Task: estimate the PBEsol result for a (001) slab of tetragonal cerium scandium silicide (CeScSi) (I4/mmm, tetragonal) (film thickness 7.8 Å) (remark: doubtful).
Answer: net spin moment 0.53 μB/atom

Task: estimate the r2SCAN result for Ca3Au3Ge (C2/m).
Answer: ħω_p 3.18 eV, rms Fermi velocity ⟨v_F²⟩^(1/2) 4.70 ×10⁵ m/s, ρλ 24.5 ×10⁻¹⁶ Ω m², lowest free-carrier plasma energy 1.83 eV, largest principal value of ω_p 3.84 eV and product of resistivity and electron mean free path along the most favourable axis 16.2 ×10⁻¹⁶ Ω m²

Task: estimate the r2SCAN+rVV10 result for Cu(111)/rhombohedral InSe(0001) (remark: this method failed a lab check: work of separation).
Answer: ideal work of separation 0.796 J/m^2

Q: What does r2SCAN give for tetragonal cerium iron boride (CeFe4B4) (P42/n, tetragonal)?
A: The average QTAIM atomic volume of Ce is 17.8 Å^3, the average QTAIM atomic volume of Fe is 10.2 Å^3 and the average QTAIM atomic volume of B is 9.1 Å^3.

Q: What does r2SCAN give for tetragonal Ga-Al compound Ga6Al (P4/nbm, tetragonal)?
A: The Ga–Ga nearest-neighbor distance is 2.43 angstrom and the distance between the nearest gallium and aluminum atoms is 2.75 angstrom.

Q: What does r2SCAN with HSE06 band edges give for C on As's site in VRuAs (F-43m) (remark: further charges may be stable)?
A: The ZPL position for electron capture by a center of charge 0 is 0.75 eV, the relaxation energy for electron capture in charge state 0 is 0.32 eV, the ⟨ħω⟩ (e⁻ capture, initial q = 0) is 23 meV, the lower bound on the HR factor for electron capture at charge 0 is 14.3, the classical electron capture barrier ΔE_b (initial charge 0) is 0.14 eV and the E_em (radiative e⁻ capture, initial charge 0) is 0.43 eV.

Task: estimate the r2SCAN result for cubic Zn2Sc6CN (Fm-3m, cubic).
Answer: d ln M/d ln V 0.34 and bulk modulus 106 GPa

Q: What does r2SCAN give for orthorhombic yttrium aluminum germanide (Y2Al3Ge) (Pmm2, orthorhombic)?
A: The average Bader charge of Y is 1.56 e and the average Bader charge of Ge is -2.45 e.

Task: estimate the r2SCAN+rVV10 result for orthorhombic Ba-Rh-Zn compound Ba3RhZn (Pmmn, orthorhombic).
Answer: DOS at the Fermi level 1.02 per eV per atom

Q: What does r2SCAN give for trigonal ScRaAtO6 (P312, trigonal)?
A: The in-plane (ab) hole effective mass is 4.5 m0 and the m*_h,∥c is 2.1 m0.

Q: What does r2SCAN give for tetragonal Cr-Mn-Rh compound CrMn3Rh12 (P4/mmm, tetragonal)?
A: The resistivity–mean free path product along the worst axis is 12.3 ×10⁻¹⁶ Ω m² and the charge-current spin polarization P_j is 3 %.

Q: What does r2SCAN+rVV10 give for rhombohedral Sr-Au-Bi compound Sr4AuBi2 (R-3m, rhombohedral)?
A: The Sr 4d projected DOS at the Fermi level (states/eV per Sr atom) is 0.62, the Au 5d projected DOS at the Fermi level (states/eV per Au atom) is 0.012, the Bi 6s projected DOS at the Fermi level (states/eV per Bi atom) is 0.076 and the Bi 6p projected DOS at the Fermi level (states/eV per Bi atom) is 0.066.

Task: estimate the r2SCAN+rVV10 result for MgO(100)/Ru(10-10) (remark: this method missed its lab check).
Answer: zero-frequency relative permittivity of the film's bulk crystal in the out-of-plane direction 9.38 and bulk ε_∞ of the film material along the surface normal 3.01

Q: What does r2SCAN with spin–orbit coupling give for orthorhombic Ba-Mg-Bi compound Ba2MgBi2 (Cmc21, orthorhombic) (remark: The undoped crystal's own electrons and holes change the coefficient by 10 μV/K or more up to 10¹⁸ per cm³ at 600 K and up to 10¹⁹ at 900 K, and the second set's often at heavier doping and lower temperature too. Those values hang on the gap, and on giving electrons and holes the same relaxation time. r2SCAN usually makes a gap too narrow. HSE06 gives these bands a gap of 0.47 eV)?
A: The thermopower S (undoped, T = 300 K) is -144 μV K⁻¹, the thermopower S (undoped, T = 600 K) is -101 μV K⁻¹ and the thermopower S (undoped, T = 900 K) is -74 μV K⁻¹.

Q: What does r2SCAN+rVV10, against HSE06's band edges give for Be on Al's site in AlTeAt (Pnma)?
A: The acceptor CTL w.r.t. VBM is 0.56 eV, the min(E_T − E_V, E_C − E_T) for the deepest defect level is 0.56 eV, the defect-related photoluminescence (PL) peak energy is 1.47 eV and the classical barrier for nonradiative carrier capture is 1.54 eV.

Q: What does r2SCAN give for Ni2PdS4 (Fd-3m)?
A: The electric field gradient V_zz at Ni is -1.36 ×10²¹ V/m², the EFG asymmetry parameter η at the Ni site is 0.00, the absolute value of the nuclear quadrupole coupling constant of nickel is 5.31 MHz, the highest ν_NQR(Ni) is 2.66 MHz, the electric field gradient V_zz at Pd is 0.00 ×10²¹ V/m² and the electric field gradient V_zz at S is 1.62 ×10²¹ V/m².